Simulation summary

- hexagonal boron nitride (No. 194), S$_{\mathrm{i}}$ migration, -2 charge state: DFT-HSE06 migration barrier (within the (0 0 1) plane) 1.07 eV
- ErAsSe (Pnma): r2SCAN+rVV10 (remark: 4f moments left out) net magnetic moment 0.00 μB/atom
- GdLu7O12 (I212121), at 300 K: DFT-r2SCAN lattice thermal conductivity within one 100 nm grain (a) 5.7 W/(m K), lattice thermal conductivity within one 100 nm grain (b) 5.5 W/(m K), lattice thermal conductivity within one 100 nm grain (c) 5.5 W/(m K)
- Ca$_3$UO$_6$ (tricalcium uranate) (No. 148): DFT-HSE06 calculated band gap 4.16 eV